Simulation summary

Ti2Co2IrPtZn2 in P-4m2 | r2SCAN meta-GGA | DOS at E_F: 0.31 per eV per atom